Pd2Pt5Al (Pbam, no. 55) | r²SCAN | cell volume (16 atoms) 238.7 Å³ | volume per atom 14.92 Å³
AlZrTa (Cmme, no. 67) | PET-OMAD-S (machine-learned potential) | cell volume 222.6 Å³ | number of atoms in the cell 12 | volume per atom 18.55 Å³
HfTiVSi6 (Cm) | HSE | cell volume (Z = 2) 254.5 Å³
LuNbO4 (P2/c, no. 13) | GGA-PBE | cell volume 145.6 Å³ | number of formula units Z 2 | volume per atom 12.13 Å³
Ga2NSb (P-4m2, no. 115) | SevenNet-l3i5 (machine-learned potential) (remark: doubtful: it relaxed to a cell whose proportions differ from the given one's by over 8%) | cell volume 75.23 Å³ | number of formula units Z 1 | volume per atom 18.81 Å³
Ti2ZnIn (P4/mmm, no. 123) | GGA-PBEsol | cell volume 66.48 Å³ | number of formula units Z 1
Ga3AlP3As (Cm, no. 8) | MACE-MPA-0 (machine-learned potential) | cell volume 343.7 Å³ | number of formula units Z 2 | volume per atom 21.48 Å³
PbCd2Se2Te (Immm, no. 71) | PET-OMAD-S (machine-learned potential) | cell volume (12 atoms) 313.1 Å³
AgCrTe2 (R-3m, no. 166) | GGA-PBEsol | cell volume (hexagonal axes, 12 atoms) 326.4 Å³
Co2NiCu2 (R3m, no. 160) | EAM (force field) | cell volume (hexagonal axes, 15 atoms) 170.6 Å³
Hf2Co3Zn (P-3m1, no. 164) | SevenNet-0 (machine-learned potential) | cell volume (12 atoms) 171.9 Å³
MnPtFe6 (P4/mmm) | MACE-MPA-0 (machine-learned potential) | cell volume 97.05 Å³ | number of atoms in the cell 8